Calculated properties

Calculations on the (100) surface plane of magnesium mercury selenide Mg₃Hg₂Se₅ [I-4m2, No. 119] (top layer Mg₃Hg₂Se₅, then Mg₃Hg₂Se₅, from the bulk band edges) with HSE06 hybrid DFT yield a surface electron affinity χ of 4.66 eV. With r2SCAN+U, we obtain for the iron indium tin oxide Fe₂InSnO₆ [P1, No. 1] an rms vibrational amplitude of iron along a single axis at T = 0 K of 0.040 angstrom, an rms vibrational amplitude of indium along a single axis at T = 0 K of 0.033 angstrom, an rms vibrational amplitude of tin along a single axis at T = 0 K of 0.030 angstrom and an rms vibrational amplitude of oxygen along a single axis at T = 0 K of 0.054 angstrom. With r2SCAN, from the Fermi surface, we obtain for AuBe5-type ZrNi₅ [F-43m, No. 216] an average plasma frequency ωp of 2.67 eV. Calculations on ScMn2BC [Cmcm] with r2SCAN meta-GGA yield a mean atoms-in-molecules (AIM) basin volume for Sc of 9.4 Å³, a mean atoms-in-molecules (AIM) basin volume for Mn of 10.6 Å³, a mean atoms-in-molecules (AIM) basin volume for B of 11.3 Å³ and a mean atoms-in-molecules (AIM) basin volume for C of 12.5 Å³. Calculations on MgZn2S3 [Imm2] with r2SCAN+rVV10 yield a cell volume per atom of 20.4 Å3/atom. Calculations on Y₂CoCu intermetallic [P4/mmm, No. 123] with SevenNet-l3i5 (machine-learned potential) (remark: not the ground state) yield an E_f of -0.21 eV atom⁻¹. Calculations on SrHAsO₄ [P2/c, No. 13] with HSE06 hybrid DFT yield a calculated Eg of 5.64 eV. Calculations on the potassium silver vanadium sulfide K₂AgVS₄ [Fddd, No. 70] with r2SCAN and r2SCAN+rVV10 (remark: has imaginary modes) yield a static k value of 7.4. With r2SCAN meta-GGA, we obtain for the copper ruthenium sulfide Cu₃RuS₄ [I-42m, No. 121] a density of states at the Fermi level of 0.38 per eV per atom. With r2SCAN meta-GGA, we obtain for the zinc mercury selenide ZnHg₄Se₅ [I-4m2, No. 119] a cell volume per atom of 28.1 Å3/atom. Calculations on the barium lutetium oxide Ba₃Lu₄O₉ [R32, No. 155] with DFT (PBEsol) yield a min. optical phonon freq. at Γ (imag. as negative) of 17.64 cm-1, an average high-frequency dielectric constant of 4.420, an orientationally averaged refractive index in the long-wavelength limit of 2.102 and a birefringence (ne − no) of 0.048. With r2SCAN meta-GGA, we obtain for barium hexafluoroplumbate (BaPbF₆) [R-3, No. 148] (remark: without LO-TO splitting) a highest-frequency Γ mode without LO–TO splitting of 513 cm-1. Calculations on a randomly mixed alloy of Cu₂VAsO₇ [C2/c, No. 15] with r2SCAN meta-GGA yield a cell volume per atom of 13.0 Å3/atom. With OFR2, we obtain for NiAuAl₂ intermetallic [P3m1, No. 156] an average DOS within approximately ±0.2 eV of the Fermi level of 0.426 states/eV per atom and a mean Fermi velocity ⟨vF⟩ of 5.915 10⁵ m/s. Calculations on the (013) surface plane of TiPt₂ intermetallic [Immm, No. 71] with r2SCAN meta-GGA yield a workfunction of 4.83 eV. With SCAN, we obtain for CdZnTe2 [P3m1] a calculated Eg of 1.11 eV. With r2SCAN+rVV10, we obtain for C5H3ClCuNS [P21/c] a principal component of the electric field gradient at the chlorine site of 35.4 ×10²¹ V/m², an EFG asymmetry (Cl) of 0.09, a magnitude of the Cl quadrupole coupling constant of 70.0 MHz and a max. NQR freq. (Cl) of 35.0 MHz. With r2SCAN+U and HSE06, we obtain for the strontium iron gallium oxide Sr₂FeGaO₅ [Cmc2₁, No. 36] a maximum squared thickness-shear coupling factor of 1.6 %, a largest effective e31 of a substrate-clamped film of 0.53 C/m² and a maximum energy harvesting figure of merit of 2.4 GPa. Calculations on HgAs2 [P-3m1] with r2SCAN with spin–orbit coupling (remark: The undoped crystal's own electrons and holes change the coefficient by 10 μV/K or more up to 10¹⁸ per cm³ at 300 K, up to 10¹⁹ at 600 K and up to 10²⁰ at 900 K, and the second set's often at heavier doping and lower temperature too. Those values, of which some even have their sign reversed, hang on the gap, and on giving electrons and holes the same relaxation time. r2SCAN usually makes a gap too narrow. HSE06 gives these bands a gap of 0.26 eV) yield an intrinsic conductivity per unit relaxation time (σ/τ) at room temperature of 0.13 ×10¹⁸ per Ω m s, an intrinsic conductivity per unit relaxation time (σ/τ) at T = 600 K of 1.9 ×10¹⁸ per Ω m s and an intrinsic conductivity per unit relaxation time (σ/τ) at T = 900 K of 5.9 ×10¹⁸ per Ω m s. With r2SCAN meta-GGA, we obtain for the (001) surface plane of Cu₇Ag intermetallic [Pmmm, No. 47] a specific surface energy of 1.36 J/m². With r2SCAN meta-GGA, we obtain for Zr₃Ti₂Cu₃ intermetallic [Immm, No. 71] a nearest-neighbour bond length d(Ti–Cu) of 2.62 angstrom and a nearest-neighbour bond length d(Zr–Cu) of 2.79 angstrom. With r2SCAN meta-GGA, we obtain for the nickel palladium germanide NiPd₃Ge₂ [Ibam, No. 72] a magnitude of the Ge quadrupole coupling constant of 26.5 MHz and a max. NQR freq. (Ge) of 4.41 MHz. With DFT (PBEsol), we obtain for CdGa₄P₄Se [R3m, No. 160] (at the lattice parameters of CdGa₄As₄Se) a min. optical phonon freq. at Γ (imag. as negative) of 40.25 cm-1. With r2SCAN meta-GGA, we obtain for ZrIn₂ intermetallic [Pnma, No. 62] an ε″ (interband, 0.5 eV) of 37, an ε″ (interband, 0.75 eV) of 27, an ε″ (interband, 1 eV) of 27, an ε″ (interband, 1.25 eV) of 24, an ε″ (interband, 1.5 eV) of 22 and an ε″ (interband, 2 eV) of 20. Calculations on amorphous Ge₃₀Sb₂₁Se₄₉ (at.%) with r2SCAN+rVV10 (remark: a learned potential made the glass) yield a volumetric mass density of 5.010 g/cm3, an elastic modulus of 25.681 GPa, a mean number of nearest neighbours of 2.847, an average nearest-neighbor bond length of 2.547 angstrom and a formation energy per atom (E_form) of -0.114 eV atom⁻¹. Calculations on Mg₂Au₃Ag₃Hg intermetallic [Cm, No. 8] with r2SCAN-L yield an average DOS within approximately ±0.4 eV of the Fermi level of 0.275 states/eV per atom. With r2SCAN and HSE06, we obtain for the barium iridium oxide Ba₄IrO₆ [R-3c, No. 167] a band center of the strongest IR absorption of 402 cm-1, a band strength A of the most intense IR absorption of 2576 km/mol, a total infrared intensity of 7535 km/mol and a maximum polar-mode LO frequency ωLO of 534 cm-1. Calculations on an aluminum atom occupying a tin lattice site in Ti₅Sn₃ intermetallic [P6₃/mcm, No. 193] (1 of 12 replaced) with DFT (PBEsol) yield an average DOS within approximately ±0.4 eV of the Fermi level of 0.904 states/eV per atom. Calculations on TiIrZn intermetallic [P-3m1, No. 164] with r2SCAN meta-GGA yield a ρλ figure of merit along the worst transport axis of 54.4 ×10⁻¹⁶ Ω m². Calculations on MgCdSeS [R3m, No. 160] with r2SCAN+rVV10 shifted to the HSE06 gap yield a n⊥c (λ = 589 nm) of 2.38 and a c-axis refractive index at 589 nm of 2.34. With r2SCAN meta-GGA, we obtain for the (01-12) surface plane of lanthanum(III) selenide (La₂Se₃) [R-3c, No. 167] a surface IE (semilocal DFT) of 5.47 eV and a surface electron affinity (semilocal DFT) of 2.76 eV. With r2SCAN+rVV10, we obtain for the thallium scandium uranium telluride Tl₂Sc₂UTe₆ [C2/m, No. 12] an electron effective mass for density of states calculations of 6.4 m0, an effective density of states for electrons at room temperature of 4e+20 per cm³, a ΔE to next CB (same spin) of 0.03 eV, a hole effective mass of 0.94 m0, a density-of-states mass md* for holes of 1.4 m0 and an effective valence band density of states (300 K) of 4.1e+19 per cm³.